Task: estimate the HSE06 with spin–orbit coupling result for BaCu2SnS4 (copper barium tin sulfide) (P3_121, no. 152).
Answer: undoped Seebeck coefficient (a, 900 K) -561 μV/K and undoped Seebeck coefficient (c, 900 K) -814 μV/K

Q: What does r2SCAN give for Ca2MgCrN4 (Pmn21)?
A: The calculated band gap is 1.8 eV.

Task: estimate the r2SCAN+rVV10 result for the Sn2S3(001) (Pnma)/MgS(100) (Fm-3m) interface.
Answer: work of separation 0.36 J/m², shortest distance across 2.66 Å and interface dipole 0.25 eV

Q: What does r2SCAN give for Al3RuLa2 (R-3m, no. 166)?
A: The nearest neighbours (Ru–Al) is 2.80 Å and the nearest neighbours (La–Al) is 3.28 Å.